* NbMoSiC in #187: PBEsol lowest ω_opt(Γ) (< 0 if imaginary) 107.8 cm^-1, phonon-limited basal-plane resistivity at 300 K 38.54 uOhm cm, phonon-induced electrical resistivity in the c direction at 300 K 37.83 uOhm cm, electron-phonon coupling strength λ 0.831, electronic mean free path at T = 300 K 3.607 nm
* CuAuThTe₃ in #63: r2SCAN+rVV10 magnetic moment 0.00 Bohr magnetons per atom
* AlN, +1% biaxial strain in the (0001) plane: RPBE+D3(BJ) conduction-band effective mass 0.43 m0
* Zn₂GeP₂Cl₂ in #5, 2D slab, 1 layer: MACE-MPA-0+D3(BJ) (machine-learned potential) (remark: doubtful: it relaxed to a cell whose proportions differ from the given one's by over 8%) cleavage energy 0.40 J/m²